{"formula": "PbBiFeTiO6", "sg": "Imm2", "xc": "mBJ", "remark": "other calculations of this phase find no net moment", "total magnetic moment per formula unit [μB]": 5.0}
{"formula": "C3 F1 Sc1 Ta4", "sg": "P-3m1, no. 164", "xc": "r2SCAN+rVV10", "total magnetic moment per formula unit [μB]": 0.00}
{"formula": "MnFe3Co2", "sg": "Cmmm", "xc": "HSE06", "remark": "another spin order may be lower", "total magnetic moment per formula unit [μB]": 15.36}
{"formula": "Al1 C1 Sc1 Ti2", "sg": "P4/mmm, no. 123", "xc": "r2SCAN+rVV10", "total magnetic moment per formula unit [μB]": 0.00}
{"formula": "Hf2O2SeS", "sg": "P21", "xc": "r2SCAN", "total magnetic moment per formula unit [μB]": 0.00}
{"formula": "Mn1 S3 Sn1", "sg": "R3, no. 146", "xc": "r2SCAN", "remark": "another spin order may be lower", "total magnetic moment per formula unit [μB]": 3.53}
{"formula": "Mn1 Te1", "sg": "P63/mmc, no. 194", "xc": "PBEsol", "remark": "not the ground state", "total magnetic moment per formula unit [μB]": 3.70}
{"formula": "Li3 P1 Se4", "sg": "Pmn21, no. 31", "xc": "PBE", "total magnetic moment per formula unit [μB]": 0.00}
{"formula": "Ac1 Na1 S2", "sg": "P63/mmc, no. 194", "xc": "HSEsol", "total magnetic moment per formula unit [μB]": 0.00}
{"formula": "Fe1 Ni7", "sg": "Cmmm, no. 65", "xc": "PBEsol", "remark": "another spin order may be lower", "total magnetic moment per formula unit [μB]": 6.88}
{"formula": "Cu4 Mn1 Zr1", "sg": "F-43m, no. 216", "xc": "r2SCAN", "total magnetic moment per formula unit [μB]": 3.85}
{"formula": "B4 Mn1 Sc1", "sg": "Pbam, no. 55", "xc": "r2SCAN", "total magnetic moment per formula unit [μB]": 0.00}
{"formula": "Pd10 Ti1 V1", "sg": "C2/m, no. 12", "xc": "PBEsol", "remark": "another spin order may be lower", "total magnetic moment per formula unit [μB]": 0.60}
{"formula": "K1 O3 Re1", "sg": "Pm-3m, no. 221", "xc": "PBE", "total magnetic moment per formula unit [μB]": 0.00}
{"formula": "Ba2 Fe1 O6 W1", "sg": "P4mm, no. 99", "xc": "r2SCAN+U", "total magnetic moment per formula unit [μB]": 0.00}
{"formula": "Ag1 Fe6 Pt1", "sg": "P4/mmm, no. 123", "xc": "PBEsol", "remark": "another spin order may be lower", "total magnetic moment per formula unit [μB]": 16.02}
{"formula": "Co1 Pd2 Pt1", "sg": "R3m, no. 160", "xc": "r2SCAN", "remark": "another spin order may be lower", "total magnetic moment per formula unit [μB]": 3.03}
{"formula": "Co2 Cu1 Ni3", "sg": "P4/mmm, no. 123", "xc": "PBEsol", "total magnetic moment per formula unit [μB]": 4.93}
{"formula": "F4 Li1 Lu1", "sg": "I41/a, no. 88", "xc": "PBE0", "total magnetic moment per formula unit [μB]": 0.00}
{"formula": "Cr2 Cs1 S5 Sc1", "sg": "C2/m, no. 12", "xc": "PBE", "total magnetic moment per formula unit [μB]": 3.00}
{"formula": "N6 Sc1 Y5", "sg": "C2/m, no. 12", "xc": "HSE06", "total magnetic moment per formula unit [μB]": 0.00}
{"formula": "Br1 Cl2 Na1 Sr1", "sg": "P63mc, no. 186", "xc": "PBEsol", "total magnetic moment per formula unit [μB]": 0.00}
{"formula": "Al1 Bi1 O6 Te1", "sg": "P312, no. 149", "xc": "r2SCAN", "total magnetic moment per formula unit [μB]": 0.00}
{"formula": "Sc2Ni2Zn", "sg": "Immm", "xc": "r2SCAN", "total magnetic moment per formula unit [μB]": 0.00}
{"formula": "Ca1 Hg4 Sr1", "sg": "P6/mmm, no. 191", "xc": "r2SCAN", "total magnetic moment per formula unit [μB]": 0.00}
{"formula": "Br4 Cs2 I2 Mn1", "sg": "I4/mmm, no. 139", "xc": "r2SCAN+U+rVV10", "total magnetic moment per formula unit [μB]": 3.00}
{"formula": "Hf2 N6 W3", "sg": "P63/mcm, no. 193", "xc": "r2SCAN", "total magnetic moment per formula unit [μB]": 0.00}
{"formula": "Fe4 Pd2 Pt3", "sg": "C2/m, no. 12", "xc": "HSE06", "total magnetic moment per formula unit [μB]": 14.99}
{"formula": "Ir1 O10 Si4", "sg": "P4/ncc, no. 130", "xc": "r2SCAN+D3(BJ)", "remark": "another spin order may be lower", "total magnetic moment per formula unit [μB]": 3.0}
{"formula": "Ba2InTiTe5", "sg": "Cmc21", "xc": "r2SCAN+rVV10", "total magnetic moment per formula unit [μB]": 0.00}
{"formula": "Ga3 Ge1 Sc4", "sg": "Imm2, no. 44", "xc": "r2SCAN", "total magnetic moment per formula unit [μB]": 0.00}
{"formula": "Fe2 I6 Ti1", "sg": "C2/m, no. 12", "xc": "r2SCAN+U+rVV10", "total magnetic moment per formula unit [μB]": 0.00}